Simulation summary

| Formula | Space group | Method | Volumetric mass density [g/cm³] | Energy relative to the most stable decomposition products [meV/atom] | expt. |
|---|---|---|---|---|---|
| manganese(III) fluoride (MnF3) | R-3, No. 148 | r2SCAN+U | 3.47 | 17 | MnF3 (triclinic, distorted rhombohedral, P-1): density = 3.66 g/cm³ (powder, X-ray diffraction) |